At the r2SCAN level, UOs3 [Pm-3m] shows an energy above hull (E_hull) of 0.0 meV atom⁻¹, an energy of cohesion of 7.63 eV per atom, an electronic density of states at the Fermi level N(E_F) of 0.68 per eV per atom, a band-structure Sommerfeld coefficient γ_band of 6.40 mJ/(mol K²), a density of 20.9 g cm⁻³ and a formation energy with SOC of -0.236 eV per atom.

At the r2SCAN level, La2Au3ZnGe4 [P-4m2] shows an energy above hull (E_hull) of 9 meV atom⁻¹, an energy of cohesion of 4.14 eV per atom, an electronic density of states at the Fermi level N(E_F) of 0.29 per eV per atom, a band-structure Sommerfeld coefficient γ_band of 6.7 mJ/(mol K²), a density of 9.79 g cm⁻³ and a formation energy with SOC of -0.648 eV per atom.